With r2SCAN, we obtain for spinel Y2CdTe4 (Fd-3m) a M_tot per f.u. of 0.00 Bohr magnetons.

Calculations on tetragonal cesium hexachlorobismuthate(III) (P4₂/m) with r2SCAN+rVV10 yield a net moment of 0.00 μB/formula unit.